Simulation summary

Task: estimate the MACE-MPA-0 (machine-learned potential) result for SnSi5 (P-6m2).
Answer: unit cell volume 273.5 Å³ and number of formula units Z 2

Q: What does DFT (r2SCAN) give for La2CoPt3As4 (P-4m2)?
A: The unit cell volume (Z = 1) is 193.2 Å³.